DFT results

formula	space group	theory	result
zinc-blende BeS	F-43m	r2SCAN	electron Frohlich coupling 0.485; electron polaron binding 41 meV; electron polaron mass 0.40 m_e; hole Frohlich coupling 0.684; hole polaron binding 58 meV; hole polaron mass 0.84 m_e
Ba2OSnSr	P4/mmm	PBEsol	volume 30.1 Å³/atom
Al4Cu3InLa2	P-4m2	r2SCAN	electrons per atom (filled shells, La 5d) 2.3; band centre from the Fermi level (filled shells, La 5d) -2.00 eV; electrons per atom (filled shells, La 4f) 0.1; band centre from the Fermi level (filled shells, La 4f) -1.64 eV; electrons per atom (filled shells, Cu 3d) 9.7; band centre from the Fermi level (filled shells, Cu 3d) -3.27 eV
AuF6Nb	Fm-3m	vdW-DF-cx	calculated smallest direct gap 2.174 eV
FRhS	P3m1	r2SCAN + spin-orbit coupling	r2SCAN gap with the coupling 1.11 eV
As2CaCu2	P-3m1	BEEF-vdW	calculated band gap 0.00 eV
ZnTiAs2O6	Cm	r2SCAN	static dielectric constant 10.9
In3O2Sr9	P-3m1	r2SCAN	nearest neighbours (Sr–O) 2.52 Å; nearest neighbours (Sr–In) 3.71 Å